First-principles data

Calculations on As2 Ga3 Sb1 (No. 156) with PET-OMat-S (machine-learned potential) yield a volume of the conventional unit cell (6 atoms) of 155.3 Å³.